Calculated properties

Compound & Theory & Remark & Thermoelectric power (TEP) at 300 K [μV/K] \\
\hline
glassy Ti$_{45}$B$_{32}$Ta$_{23}$ & DFT (r2SCAN) & a learned potential made the glass; not converged & -1.9 \\
glassy Mo$_{72}$Al$_{28}$ & DFT (r2SCAN) & a learned potential made the glass; some cells are partly ordered; not converged & 0.2 \\